First-principles data

- film of cubic SrF<sub>2</sub>(111) on cubic C(110): r²SCAN+rVV10 with HSE06 band edges valence offset (film less substrate) -3.57 eV, conduction offset (film less substrate) 0.192 eV